DFT results

(100) FeGa₁₂Tb₄ surface (Im3̄m), Ga-terminated, with FeGa₈ beneath / DFT-r2SCAN / electron work function: 4.43 eV
(101) Mg₂RhSc surface (I4/mmm), Mg-terminated, with Sc beneath / DFT-r2SCAN / electron work function: 3.58 eV
(011̄2) AuS₂Ta₁₄ surface (R3̄), Ta-terminated, with Ta and S beneath / DFT-r2SCAN / electron work function: 3.88 eV
Ca2Ir2Ge (Immm), (001) surface / DFT-r2SCAN / electron work function: 2.04 eV
(111) AlFeNb₆ surface (Pm3̄) / DFT-r2SCAN / electron work function: 3.62 eV
(112̄0) N₄Nb₂TaV surface (P3m1), 5.8-Å-thick slab / DFT-PBEsol / electron work function: 4.14 eV
(110) Al₅Rh₄Ta surface (P4/mmm), 6.2-Å-thick slab / optB88-vdW / electron work function: 4.84 eV
(101̄1) LaPt₉Y₂ surface (R3̄m) / DFT-r2SCAN / electron work function: 3.34 eV
(001) Ge₃Ir₂Y₃ surface (Cmcm), YGe-terminated, with Y beneath / DFT-r2SCAN / electron work function: 3.43 eV
AuPb3 (I-42m), (110) surface / r²SCAN+rVV10 / electron work function: 3.88 eV
(101) GeVZr surface (I4/mmm), Zr-terminated, with Ge beneath / DFT-r2SCAN / electron work function: 3.13 eV
(130) N₂O₆Sc₇ surface (Cmcm) / DFT-r2SCAN / electron work function: 1.77 eV
Pd5AlSb (P4/mmm), (113) surface / DFT-r2SCAN / electron work function: 4.74 eV
V3Re4Al (I4/mmm), (105) surface / DFT-r2SCAN / electron work function: 4.35 eV
HgBi2 (P-3m1), (10-10) surface, 7.8 Å film / DFT-HSE06 / electron work function: 4.22 eV
(101̄1) MgZn₃ surface (R3̄m), terminated by half a plane of Mg, with Zn beneath / DFT-r2SCAN / electron work function: 4.02 eV